Calculated properties

crystal & symmetry & case & functional & remark & result \\
\hline
BiFeSe & Pbca & - & r²SCAN & - & heat capacity at constant volume (50 K) 33.0 J/(mol K); heat capacity at constant volume (100 K) 57.0 J/(mol K); heat capacity at constant volume (200 K) 69.3 J/(mol K); heat capacity at constant volume (298 K) 72.3 J/(mol K); heat capacity at constant volume (600 K) 74.1 J/(mol K); heat capacity at constant volume (1000 K) 74.7 J/(mol K) \\
TiVO4 & Cmmm & - & PBEsol+DMFT & - & Sommerfeld constant 59.034 mJ/(mol K²) \\
tetragonal InPt$_{2}$Ti$_{2}$ & P4$_{2}$/mnm & - & r²SCAN & - & ΔE$_{hull}$ 0.0 meV atom⁻¹; cohesive energy E$_{c}$ 5.50 eV/atom; density of states at the Fermi energy 0.61 per eV per atom; γ$_{bare}$ 7.15 mJ/(mol K²); ρ 11.67 g/cm3; DFT+SOC formation energy -0.864 eV/atom \\
trigonal W$_{2}$MoSe$_{3}$Te$_{3}$ & P3m1 & - & PBEsol+DMFT & - & Sommerfeld constant 6.921 mJ/(mol K²) \\
Lu2ZrO5 & Cmcm & - & r²SCAN & - & heat capacity at constant volume (50 K) 27.2 J/(mol K); heat capacity at constant volume (100 K) 69.6 J/(mol K); heat capacity at constant volume (200 K) 128.0 J/(mol K); heat capacity at constant volume (298 K) 157.6 J/(mol K); heat capacity at constant volume (600 K) 186.4 J/(mol K); heat capacity at constant volume (1000 K) 194.4 J/(mol K) \\
hexagonal Ti$_{5}$Te & P$\bar{6}$2m & - & r²SCAN & - & ΔE$_{hull}$ 151 meV atom⁻¹; cohesive energy E$_{c}$ 4.43 eV/atom; density of states at the Fermi energy 1.03 per eV per atom; γ$_{bare}$ 14.58 mJ/(mol K²); ρ 5.77 g/cm3; DFT+SOC formation energy -0.140 eV/atom \\
orthorhombic AlSc$_{3}$Ge$_{2}$ & Immm & - & r²SCAN & - & ΔE$_{hull}$ 38 meV atom⁻¹; cohesive energy E$_{c}$ 4.71 eV/atom; density of states at the Fermi energy 0.57 per eV per atom; γ$_{bare}$ 8.10 mJ/(mol K²); ρ 4.42 g/cm3 \\
rhombohedral TlLuTe$_{2}$ & R$\bar{3}$m & - & GGA-PBEsol & - & lowest Γ-point phonon frequency excluding acoustic modes (imaginary reported as negative) 44.25 1/cm; direction-averaged CLTE at 300 K 17.68 ppm/°C; α$_{⊥c}$(300 K) 14.22 ppm/°C; α$_{c}$ at 300 K 24.58 ppm/°C; Grüneisen parameter at 300 K 1.536; heat capacity at 300 K under constant pressure 100.72 J/(mol K) \\
hexagonal Ru$_{3}$Sc$_{3}$GeSi$_{2}$ & P$\bar{6}$2m & - & r²SCAN & - & ΔE$_{hull}$ 97 meV atom⁻¹; cohesive energy E$_{c}$ 5.77 eV/atom; density of states at the Fermi energy 0.30 per eV per atom; γ$_{bare}$ 6.30 mJ/(mol K²); ρ 6.65 g/cm3 \\
orthorhombic La$_{6}$GeSe$_{4}$ & Cmcm & - & r2SCAN+rVV10 & - & ΔE$_{hull}$ 68 meV atom⁻¹; cohesive energy E$_{c}$ 5.48 eV/atom; density of states at the Fermi energy 0.57 per eV per atom; γ$_{bare}$ 14.9 mJ/(mol K²); ρ 6.23 g/cm3 \\
Y3RhSe2 & Immm & - & r²SCAN & - & ΔE$_{hull}$ 59 meV atom⁻¹; cohesive energy E$_{c}$ 5.41 eV/atom; density of states at the Fermi energy 0.50 per eV per atom; γ$_{bare}$ 7.14 mJ/(mol K²); ρ 6.03 g/cm3 \\
orthorhombic Pu$_{2}$CoRbS$_{4}$ & Cmcm & - & r²SCAN & - & ΔE$_{hull}$ 13 meV atom⁻¹; cohesive energy E$_{c}$ 4.68 eV/atom; density of states at the Fermi energy 0.26 per eV per atom; γ$_{bare}$ 4.88 mJ/(mol K²); ρ 6.46 g/cm3; DFT+SOC formation energy -1.686 eV/atom \\
orthorhombic GaCo$_{2}$ScC & Cmcm & - & r²SCAN & - & ΔE$_{hull}$ 73 meV atom⁻¹; cohesive energy E$_{c}$ 5.08 eV/atom; density of states at the Fermi energy 0.59 per eV per atom; γ$_{bare}$ 6.95 mJ/(mol K²); ρ 6.44 g/cm3 \\
orthorhombic NiNb$_{5}$ & Cmmm & -2% biaxial strain parallel to (001) & PBEsol+DMFT & - & Sommerfeld constant 15.780 mJ/(mol K²) \\
orthorhombic YLa$_{3}$ & Cmmm & - & r²SCAN & - & ΔE$_{hull}$ 23 meV atom⁻¹; cohesive energy E$_{c}$ 3.96 eV/atom; density of states at the Fermi energy 1.49 per eV per atom; γ$_{bare}$ 14.00 mJ/(mol K²); ρ 5.82 g/cm3 \\
amorphous Sb36Ge31Se33 & - & - & r2SCAN+rVV10 & a learned potential made the glass & vibrational entropy (300 K) 5.11 k_B per atom; zero-point vibrational energy 24.0 meV atom⁻¹ \\